{"formula": "Cu5Al2Si", "sg": "I4/mmm", "xc": "r2SCAN", "D(EF) [per eV per atom]": 0.27}
{"formula": "Ni4Y3B4N3", "sg": "I4/mmm, #139", "xc": "r2SCAN", "L* (CIELAB colour)": 69, "a* coordinate in CIELAB color space": -2, "b* value": 3, "C*ab": 3}
{"formula": "wurtzite gallium nitride", "case": "complex of a C substitutional on Ga and a Li substitutional on Ga", "xc": "r2SCAN", "binding energy (C_Ga^+1 + Li_Ga^0 -> (C_Ga-Li_Ga)^+1, energy cost of separating the pair) [eV]": 1.33, "binding energy (C_Ga^+1 + Li_Ga^-1 -> (C_Ga-Li_Ga)^0, energy cost of separating the pair) [eV]": 1.62, "binding energy (C_Ga^+1 + Li_Ga^-2 -> (C_Ga-Li_Ga)^-1, energy cost of separating the pair) [eV]": 1.49}
{"formula": "HfSrGe2O7", "sg": "C2, #5", "case": "at T = 300 K", "xc": "r2SCAN", "phonon thermal conductivity along the a axis [W/(m·K)]": 3.4, "lattice contribution to the b-axis thermal conductivity [W/(m·K)]": 2.3, "c-axis phonon thermal conductivity kph [W/(m·K)]": 4.2}